triclinic zinc hexafluoroarsenate (space group P-1) was studied in r2SCAN+rVV10, where its highest phonon frequency ω_max equals 790 cm⁻¹, its highest zone-centre LO frequency equals 790 cm⁻¹, its mean phonon frequency equals 346 cm⁻¹, its Debye characteristic temperature from the first moment of the phonon spectrum equals 664 K, its maximum phonon gap width Δω_max equals 78 cm⁻¹ and its zero-point energy equals 64.4 meV per atom. Within r2SCAN+rVV10 with HSE06 band edges, antimony trisulfide (100) with a lithium peroxide (11-20) overlayer is found to have a valence band discontinuity ΔEv (positive if higher in LiO) of -1.12 eV and a conduction band discontinuity ΔEc (positive if higher in LiO) of 1.46 eV. Within r2SCAN, cubic americium(III) nitride (space group Fm-3m) is found to have a spectral reflectance R(λ) at 450 nm of 28 %, a spectral reflectance R(λ) at 550 nm of 20 %, a spectral reflectance R(λ) at 633 nm of 20 % and a spectral reflectance R(λ) at 650 nm of 21 %. Within PBEsol+DMFT, monoclinic zirconium nickel silicide (Zr₂NiSi₂) (space group C2/m) is found to have a long-time d-shell moment in the paramagnet (maximum over sites) of 0.036 Bohr magnetons, a maximum equal-time d-shell moment of 0.995 Bohr magnetons and a mass enhancement factor of 1.053. A (111)-oriented surface of cubic copper zinc oxide (Cu₂ZnO₄) (space group Fd-3m) (top layer Cu, then Zn, from the bulk band edges) was studied in r2SCAN, where its VBM depth below vacuum equals 4.14 eV. Ba2In2As2P (space group C2/m) was studied in r2SCAN+rVV10, where its CIE L* equals 64, its CIELAB a* equals 0.00, its CIELAB b* equals -5 and its colour coordinate C* (CIELAB) equals 5. Co2AuAl3 (space group P4/mmm) was studied in r2SCAN, where its Co 3d orbital occupancy per atom equals 8.1, its cobalt 3d band centre (filled states only, Fermi level at zero) equals -2.04 eV, its Au 5d orbital occupancy per atom equals 9.6, its gold 5d band centre (filled states only, Fermi level at zero) equals -6.14 eV, its Al 3p orbital occupancy per atom equals 2.4 and its aluminum 3p band centre (filled states only, Fermi level at zero) equals -4.59 eV. Ac2MnCrO6 (space group Cmmm) was studied in HSE06, where its calculated minimum vertical gap between the valence and conduction bands equals 2.42 eV.